Calculated properties

Task: estimate the r²SCAN+rVV10 result for AcCs₃Te₆U₂ (C2/m, #12).
Answer: net magnetic moment 0.50 μB per atom

Task: estimate the r²SCAN result for BiMnO4 (I41md).
Answer: mean spins with what they induce (Mn) 3.83 μB

Task: estimate the r²SCAN + SOC result for holes in the valence band of ordered In₀.₅Al₀.₅Sb (R3m, #160) (remark: The undoped crystal's own electrons and holes change the coefficient by 10 μV/K or more up to 10¹⁸ per cm³ at 900 K, and the second set's often at heavier doping and lower temperature too. Those values hang on the gap, and on giving electrons and holes the same relaxation time. r2SCAN usually makes a gap too narrow. HSE06 gives these bands a gap of 0.91 eV).
Answer: highest power factor over relaxation time (300 K) 4.3 ×10¹⁰ W/(m K² s), highest power factor over relaxation time (600 K) 15 ×10¹⁰ W/(m K² s) and highest power factor over relaxation time (900 K) 28 ×10¹⁰ W/(m K² s)

Task: estimate the r²SCAN+rVV10 with HSE06 band edges result for the cubic indium arsenide (110)/chalcopyrite silver aluminum telluride (110) heterointerface, coincidence cell 2 (remark: this method missed its lab check).
Answer: valence offset (film less substrate) 0.32 eV and conduction offset (film less substrate) -1.36 eV

Q: What does r²SCAN+rVV10 give for tetragonal silver aluminum selenide (110) covered by cubic Laves phase ScNi₂(111) (remark: this method failed a lab check: work of separation)?
A: The work of separation is 2.00 J/m².

Q: What does r²SCAN+SOC give for substitutional Zr on the Ti site (site 4 of 4) in Hf₃N₇Ti₄ (I4mm, #107) (25% Zr)?
A: The density of states within about 0.4 eV of the Fermi level is 0.359 states/eV per atom.

Task: estimate the r²SCAN with HSE06 band edges result for Sr vacancy in SrCrO4 (I41/a) (in the growth that favours it most).
Answer: formation energy with Fermi level at valence band top (charge +2) 2.10 eV, formation energy with Fermi level at valence band top (charge 0) 4.61 eV and formation energy with Fermi level at valence band top (charge -2) 7.32 eV

Q: What does mBEEF give for a (010) slab of Ga₆P₅Sb (Cm, #8) (17.6 Å film)?
A: The surface ionization energy is 5.11 eV.

Task: estimate the r²SCAN with HSE06 band edges result for Cr on Zn's site in Hg2CdZnS4 (I-42m) (remark: further charges may be stable).
Answer: zero phonon line (electron capture at charge +2) 0.79 eV, relaxation energy (electron capture at charge +2) 0.41 eV, mean phonon energy (electron capture at charge +2) 30 meV, lower bound on the Huang Rhys factor (electron capture at charge +2) 13.4, classical barrier to nonradiative capture (electron capture at charge +2) 0.09 eV and emission peak if radiative (electron capture at charge +2) 0.38 eV

Task: estimate the r²SCAN+rVV10 result for CF₂NO₂P (I4̄, #82).
Answer: mean Bader basin volume (C) 4.9 Å³, mean Bader basin volume (P) 2.9 Å³, mean Bader basin volume (O) 19.0 Å³, mean Bader basin volume (N) 17.3 Å³ and mean Bader basin volume (F) 15.2 Å³

Q: What does r²SCAN give for HP-LaPtSn?
A: The bulk modulus is 101 GPa.

Q: What does HSE give for a Bi antisite on the Mg site in Bi₂Mg₄O₉ (P3̄c1, #165) (site 4d at 1/3 2/3 0.02) (remark: further charges may be stable)?
A: The transition level above valence band (+3/+2) is 1.51 eV, the transition level below conduction band (+3/+2) is 1.34 eV, the transition level above valence band (+2/+1) is 1.65 eV, the transition level below conduction band (+2/+1) is 1.20 eV, the transition level above valence band (+1/0) is 2.81 eV and the transition level below conduction band (+1/0) is 0.04 eV.

Q: What does r²SCAN give for MgSn₂Y (P4/mmm, #123)?
A: The states at the Fermi level per eV per atom of its element (Y 4d) is 0.68, the states at the Fermi level per eV per atom of its element (Sn 5s) is 0.076 and the states at the Fermi level per eV per atom of its element (Sn 5p) is 0.42.

Q: What does HSE06 + SOC give for Zn₀.₅Cd₀.₅S/germanium (substrate: GaAs(110))?
A: The hole barrier from the first layer into the second is -2.034 eV, the computed first layer's gap is 2.542 eV and the computed second layer's gap is 0.711 eV.

Q: What does r²SCAN give for AlPtTa (F4̄3m, #216)?
A: The electron Frohlich coupling is 0.126, the electron polaron binding is 3.5 meV, the electron polaron mass is 0.19 m_e, the hole Frohlich coupling is 0.179 and the hole polaron binding is 4.9 meV.

Task: estimate the r²SCAN result for tetragonal perovskite SRO (I4/mcm, #140) (-0.5% biaxial strain in the (110) plane) (remark: without LO-TO splitting).
Answer: highest zone-center phonon frequency 664 cm⁻¹

Q: What does r²SCAN + SOC give for LiNbO₃ (lithium niobate) (C2/c, #15)?
A: The valence spin splitting is 0.00 meV, the valence spin splitting coefficient α is 0.00 eV Å, the conduction spin splitting is 0.00 meV and the conduction spin splitting coefficient α is 0.00 eV Å.

Q: What does r²SCAN give for AgCuSe₄Y₂ (Pm, #6)?
A: The hole mass (harmonic mean over directions) is 0.559 m_e.

Q: What does r²SCAN+U shifted to the HSE06 gap give for CeCl₆RbSr (P3̄1c, #163)?
A: The refractive index at long wavelengths is 1.52, the electronic permittivity is 2.32, the refractive index at 589 nm is 1.54, the birefringence at long wavelengths is 0.019, the birefringence at 589 nm is 0.020 and the Abbe number is 62.

Q: What does r²SCAN with HSE06 band edges give for substitutional O on the As site in AsB₂P (P4̄m2, #115) (in the growth that favours it most)?
A: The formation energy with Fermi level in mid gap is 4.31 eV.

Task: estimate the r²SCAN result for Ni2Pt2SnSi (P4mm).
Answer: unscreened plasma energy of free electrons 3.53 eV, least unscreened plasma energy over polarisations 3.14 eV, lowest plasmon 16.95 eV, plasmonic quality −ε1/ε2 at 633 nm 0.08, sunlight absorbed by an opaque piece 44 % and daylight through a 10 nm film 26 %

Q: What does r²SCAN+rVV10 give for C20H8F12N2O8Ru2 (P-1)?
A: The electrons per atom (filled shells, N 2p) is 3.3, the band centre from the valence band top (filled shells, N 2p) is -5.44 eV, the electrons per atom (filled shells, H 1s) is 0.7, the band centre from the valence band top (filled shells, H 1s) is -6.76 eV, the electrons per atom (filled shells, Ru 4d) is 6.5 and the band centre from the valence band top (filled shells, Ru 4d) is -2.43 eV.

Task: estimate the r²SCAN+rVV10 result for C₁₇H₁₆Br₂N₂O₂Zn (P1̄, #2).
Answer: energy above hull 250 meV/atom, cohesive energy 4.85 eV/atom and density 2.08 g/cm³

Q: What does HSE give for BrClOV (C2, #5)?
A: The computed layer band gap is 2.85 eV.